Q: What does r²SCAN+rVV10 with HSE06 band edges give for substitutional N on the Se site (N_{Se}) in InSiSe₃ in C2/m, #12 (Wyckoff position 4i (0.14, 0, 0.92))?
A: The transition level ε(+1/0) measured from the VBM is 0.09 eV, the transition level ε(+1/0) measured down from the CBM is 1.16 eV, the transition level ε(0/−1) measured from the VBM is 0.23 eV and the transition level ε(0/−1) measured down from the CBM is 1.03 eV.

Task: estimate the HSE result for substitutional Al on the Zn site (Al_{Zn}) in Ba₂ZnN₂ in I4/mmm, #139.
Answer: transition level ε(+1/0) measured from the VBM 0.99 eV and transition level ε(+1/0) measured down from the CBM 0.28 eV

Q: What does HSE give for Ti on Ta's site in Li7TaO6 in R3?
A: The transition level ε(0/−1) measured from the VBM is 1.21 eV, the transition level ε(0/−1) measured down from the CBM is 4.89 eV, the transition level ε(−1/−2) measured from the VBM is 5.55 eV and the transition level ε(−1/−2) measured down from the CBM is 0.55 eV.

Task: estimate the HSE result for substitutional Cr on the Hf site (Cr_{Hf}) in Hf₇ZrO₁₆ in P1, #1 (Wyck. 1a, frac. coords. 0.53 0.03 0.56).
Answer: transition level ε(−1/−2) measured from the VBM 4.24 eV and transition level ε(−1/−2) measured down from the CBM 1.67 eV

Task: estimate the r²SCAN with HSE06 band edges result for substitutional Cl on the O site (Cl_{O}) in cubic Zn₂Ti₃O₈ (reduced coordinates (0.11, 0.14, 0.39), position 24e) (remark: further charges may be stable).
Answer: transition level ε(+1/0) measured from the VBM 3.92 eV and transition level ε(+1/0) measured down from the CBM 0.50 eV

Q: What does HSE give for interstitial Ni (Niᵢ) in B1 magnesia (remark: further charges may be stable)?
A: The transition level ε(+2/+1) measured from the VBM is 1.87 eV, the transition level ε(+2/+1) measured down from the CBM is 4.68 eV, the transition level ε(+1/0) measured from the VBM is 4.24 eV and the transition level ε(+1/0) measured down from the CBM is 2.30 eV.

Task: estimate the HSE result for substitutional N on the S site (N_{S}) in germanium(IV) sulfide in I-42d, #122.
Answer: transition level ε(0/−1) measured from the VBM 1.25 eV and transition level ε(0/−1) measured down from the CBM 2.45 eV

Q: What does HSE give for an O interstitial (Oᵢ) in Bi₁₀Mo₃O₂₄ in C2, #5 (remark: further charges may be stable)?
A: The transition level ε(0/−2) measured from the VBM is 1.17 eV and the transition level ε(0/−2) measured down from the CBM is 2.65 eV.

Q: What does r²SCAN with HSE06 band edges give for substitutional H on the C site (H_{C}) in 4H-carborundum (Wyck. 2a, frac. coords. 0 0 0.19) (remark: further charges may be stable)?
A: The transition level ε(+3/+1) measured from the VBM is 0.90 eV, the transition level ε(+3/+1) measured down from the CBM is 2.24 eV, the transition level ε(+1/0) measured from the VBM is 2.03 eV, the transition level ε(+1/0) measured down from the CBM is 1.11 eV, the transition level ε(0/−1) measured from the VBM is 2.74 eV and the transition level ε(0/−1) measured down from the CBM is 0.40 eV.

Task: estimate the r²SCAN with HSE06 band edges result for an Y vacancy (V_{Y}) in yttrium ultraphosphate in C2/c, #15 (reduced coordinates (0, 0.47, 0.25), position 4e).
Answer: transition level ε(+2/+1) measured from the VBM 0.94 eV, transition level ε(+2/+1) measured down from the CBM 6.55 eV, transition level ε(+1/0) measured from the VBM 1.33 eV, transition level ε(+1/0) measured down from the CBM 6.16 eV, transition level ε(−2/−3) measured from the VBM 4.26 eV and transition level ε(−2/−3) measured down from the CBM 3.24 eV

Task: estimate the DD-RSH-CAM result for substitutional K on the Ba site (K_{Ba}) in benitoite-type BaSi₄O₉ (remark: further charges may be stable).
Answer: transition level ε(+1/0) measured from the VBM 1.59 eV, transition level ε(+1/0) measured down from the CBM 6.91 eV, transition level ε(0/−1) measured from the VBM 2.16 eV and transition level ε(0/−1) measured down from the CBM 6.34 eV

Task: estimate the PBE0 result for the vacancy–S complex (V_{Zn}–S_{O}) in wurtzite zinc(II) oxide in P6₃mc, #186 (remark: S_O–v_Zn(+4) can rearrange into a lower defect; S_O–v_Zn(+4) may not be converged; S_O–v_Zn can rearrange into a lower defect).
Answer: transition level ε(+4/+1) measured from the VBM 1.34 eV

Q: What does r²SCAN+rVV10 with HSE06 band edges give for K on Mg's site in K2Mg2AsP in P4mm (remark: further charges may be stable)?
A: The transition level ε(0/−1) measured from the VBM is 0.47 eV and the transition level ε(0/−1) measured down from the CBM is 1.80 eV.

Q: What does HSE give for Nd on Ba's site in Ba4Sb6O19 in I23 (remark: further charges may be stable; 4f levels left out)?
A: The transition level ε(+1/0) measured from the VBM is 2.73 eV and the transition level ε(+1/0) measured down from the CBM is 0.05 eV.

Task: estimate the r²SCAN+rVV10 with HSE06 band edges result for substitutional S on the P site (S_{P}) in BaP₃ in C2/m, #12 (Wyckoff position 8j (0.08, 0.27, 0.71)) (remark: further charges may be stable).
Answer: transition level ε(+1/−1) measured from the VBM 0.95 eV and transition level ε(+1/−1) measured down from the CBM 0.22 eV

Task: estimate the HSE result for a Zn vacancy (V_{Zn}) in Zn₂TeSe in P-4m2, #115.
Answer: transition level ε(−1/−2) measured from the VBM 0.94 eV and transition level ε(−1/−2) measured down from the CBM 1.05 eV

Q: What does HSE give for substitutional F on the Se site (F_{Se}) in Ga₅P₃Se₃ in Pmm2, #25 (on the 1b lattice site at 0, 0.5, 0.26)?
A: The transition level ε(+1/−1) measured from the VBM is 1.12 eV and the transition level ε(+1/−1) measured down from the CBM is 0.47 eV.

Task: estimate the PBE0 result for Sc on Zr's site next to a vacancy of O in monoclinic ZrO2 in P21/c.
Answer: transition level ε(+2/+1) measured from the VBM 0.72 eV, transition level ε(+1/0) measured from the VBM 4.39 eV and transition level ε(0/−1) measured from the VBM 4.85 eV

Task: estimate the DD-RSH-CAM result for interstitial H (Hᵢ) in Ge₃Sb₂O₉ in P6₃/m, #176.
Answer: transition level ε(+1/−1) measured from the VBM 3.86 eV and transition level ε(+1/−1) measured down from the CBM 1.99 eV

Q: What does DD-RSH-CAM give for Mg on Al's site in PKU-5 (Al4B6O15) (site 3a at 0 0 0) (remark: further charges may be stable)?
A: The transition level ε(0/−1) measured from the VBM is 2.86 eV and the transition level ε(0/−1) measured down from the CBM is 7.57 eV.

Task: estimate the DD-RSH-CAM result for substitutional Zr on the Tb site (Zr_{Tb}) in Rb₂TbScTe₄ in P2/m, #10 (remark: 4f levels left out).
Answer: transition level ε(+1/0) measured from the VBM 1.36 eV and transition level ε(+1/0) measured down from the CBM 0.75 eV

Q: What does HSE give for a S vacancy (V_{S}) in CdInPS in R3m, #160?
A: The transition level ε(+2/0) measured from the VBM is 0.77 eV and the transition level ε(+2/0) measured down from the CBM is 0.81 eV.

Q: What does r²SCAN with HSE06 band edges give for interstitial Sc in AgScS2 in P-3m1 (remark: further charges may be stable)?
A: The transition level ε(+3/+2) measured from the VBM is 1.82 eV, the transition level ε(+3/+2) measured down from the CBM is 0.12 eV, the transition level ε(+2/+1) measured from the VBM is 1.88 eV, the transition level ε(+2/+1) measured down from the CBM is 0.05 eV, the transition level ε(+1/0) measured from the VBM is 1.92 eV and the transition level ε(+1/0) measured down from the CBM is 0.01 eV.

Q: What does r²SCAN with HSE06 band edges give for P on N's site in Li2CN2 in I4/mmm?
A: The transition level ε(+1/0) measured from the VBM is 1.12 eV and the transition level ε(+1/0) measured down from the CBM is 3.77 eV.

Q: What does PBE0 give for the F–As complex (F_{O}–As_{Ge}) in rutile germanium oxide?
A: The transition level ε(+2/0) measured from the VBM is 3.10 eV.

Task: estimate the HSE result for a Te-on-Hg antisite (Te_{Hg}) in HgCd₃Te₄ in P-43m, #215.
Answer: transition level ε(+2/+1) measured from the VBM 0.19 eV, transition level ε(+2/+1) measured down from the CBM 0.93 eV, transition level ε(+1/0) measured from the VBM 0.36 eV and transition level ε(+1/0) measured down from the CBM 0.76 eV

Task: estimate the r²SCAN with HSE06 band edges result for interstitial O in brookite TiO2 in Pbca (remark: further charges may be stable).
Answer: transition level ε(+4/+3) measured from the VBM 0.41 eV, transition level ε(+4/+3) measured down from the CBM 3.45 eV, transition level ε(+3/+2) measured down from the CBM 3.02 eV, transition level ε(+2/0) measured from the VBM 1.11 eV and transition level ε(+2/0) measured down from the CBM 2.76 eV

Q: What does HSE give for Cd vacancy in CdZnSe2 in Cm (site 2a at 0 0 0) (remark: further charges may be stable)?
A: The transition level ε(+2/0) measured from the VBM is 0.35 eV, the transition level ε(+2/0) measured down from the CBM is 1.49 eV, the transition level ε(0/−1) measured from the VBM is 0.57 eV, the transition level ε(0/−1) measured down from the CBM is 1.28 eV, the transition level ε(−1/−2) measured from the VBM is 0.68 eV and the transition level ε(−1/−2) measured down from the CBM is 1.17 eV.

Task: estimate the HSE result for substitutional Dy on the Cd site (Dy_{Cd}) in Mg₆CdZnO₈ in P4/mmm, #123 (remark: further charges may be stable; 4f levels left out).
Answer: transition level ε(+1/0) measured from the VBM 2.94 eV and transition level ε(+1/0) measured down from the CBM 0.02 eV

Task: estimate the r²SCAN+rVV10 with HSE06 band edges result for interstitial Li (Liᵢ) in palladium(II) selenite in P2₁/m, #11.
Answer: transition level ε(+1/0) measured from the VBM 1.97 eV and transition level ε(+1/0) measured down from the CBM 0.88 eV

Task: estimate the HSE result for substitutional As on the Si site (As_{Si}) in amorphous Hf₂Si₂N₂O₅ (site average) (remark: this method failed its lab check in oxides; a learned potential made the glass).
Answer: transition level ε(+1/0) measured from the VBM 2.98 eV, transition level ε(+1/0) measured down from the CBM 1.41 eV, transition level ε(0/−1) measured from the VBM 1.12 eV, transition level ε(0/−1) measured down from the CBM 3.26 eV, transition level ε(+1/−1) measured from the VBM 2.05 eV and transition level ε(+1/−1) measured down from the CBM 2.34 eV

Q: What does r²SCAN with HSE06 band edges give for substitutional Mg on the Sc site (Mg_{Sc}) in scandium orthovanadate in Cmcm, #63?
A: The transition level ε(0/−1) measured from the VBM is 0.92 eV and the transition level ε(0/−1) measured down from the CBM is 3.71 eV.